Calculated properties

CoCrCaP<sub>2</sub> in I-4m2
functional: DFT (r2SCAN)
d(log moment)/d(log volume): 1.20
K: 55.0 GPa

Pt2TiGa in I4/mmm
functional: DFT (r2SCAN)
d(log moment)/d(log volume): 0.94
K: 206 GPa

Y4CoTe in Pnma
functional: DFT (r2SCAN)
d(log moment)/d(log volume): 1.55
K: 54.2 GPa

Pt<sub>4</sub>Rh<sub>4</sub>Cr in I4/mmm
functional: DFT (r2SCAN)
d(log moment)/d(log volume): 3.89
K: 250 GPa

CuPtNi in P4/nmm
functional: DFT (r2SCAN)
d(log moment)/d(log volume): 1.05
K: 205 GPa

V2Fe3Zn in P4/mmm
functional: DFT (r2SCAN)
d(log moment)/d(log volume): 1.94
K: 132 GPa

Ga<sub>2</sub>CuRh<sub>4</sub>Mn in P4/mmm
functional: DFT (r2SCAN)
d(log moment)/d(log volume): 0.54
K: 206 GPa

MgMnSnS4 in Imma
functional: DFT (r2SCAN)
d(log moment)/d(log volume): 0.20
K: 66.7 GPa

Fe<sub>3</sub>GeN in Cmcm
functional: DFT (r2SCAN)
d(log moment)/d(log volume): 1.37
K: 103 GPa

BaSrAs in P21/m
functional: r2SCAN+rVV10
d(log moment)/d(log volume): -0.31
K: 13.7 GPa

CoFeSc in Imma
functional: DFT (r2SCAN)
d(log moment)/d(log volume): 0.89
K: 129 GPa

SrBa in Cmmm
functional: DFT (r2SCAN)
d(log moment)/d(log volume): 0.21
K: 10.2 GPa

Rh<sub>5</sub>Mg in Cm
functional: DFT (r2SCAN)
d(log moment)/d(log volume): 14.9
K: 217 GPa

Ti<sub>4</sub>CaTe<sub>8</sub> in R-3m
functional: r2SCAN+rVV10
d(log moment)/d(log volume): 0.63
K: 29.5 GPa

GaScLa in P4/nmm
functional: DFT (r2SCAN)
d(log moment)/d(log volume): 0.59
K: 54.2 GPa

CrAg<sub>3</sub>F<sub>7</sub> in Cm
functional: r2SCAN+U
d(log moment)/d(log volume): 0.07
K: 57.8 GPa

Fe<sub>4</sub>ScGe<sub>2</sub> in P4<sub>2</sub>/mnm
functional: DFT (r2SCAN)
d(log moment)/d(log volume): 1.15
K: 109 GPa

Ca5Zn2Sn in I4/mcm
functional: DFT (r2SCAN)
d(log moment)/d(log volume): -1.85
K: 32.6 GPa

AuFe<sub>4</sub>Ta in F-43m
functional: DFT (r2SCAN)
d(log moment)/d(log volume): 1.10
K: 165 GPa

Sc4Co2RhZn in R-3m
functional: DFT (r2SCAN)
d(log moment)/d(log volume): 1.39
K: 102 GPa

GaLa<sub>2</sub>Si in P2<sub>1</sub>/m
functional: DFT (r2SCAN)
d(log moment)/d(log volume): 0.63
K: 60.1 GPa

NiEu<sub>2</sub>BaO<sub>5</sub> in Immm
functional: r2SCAN+U
d(log moment)/d(log volume): 0.08
K: 132 GPa

VMnNiPt in Pmmm
functional: DFT (r2SCAN)
d(log moment)/d(log volume): 1.11
K: 178 GPa

Sn<sub>2</sub>Fe<sub>3</sub>Ge in P6/mmm
functional: DFT (r2SCAN)
d(log moment)/d(log volume): 0.89
K: 102 GPa

ScMnF<sub>5</sub> in C2/c
functional: r2SCAN+U
d(log moment)/d(log volume): 0.02
K: 69.5 GPa